CuIrAl4 [P4/mmm] (1 + 1 superlattice) was studied in HSE06, where its calculated band gap E_g equals 0.00 eV.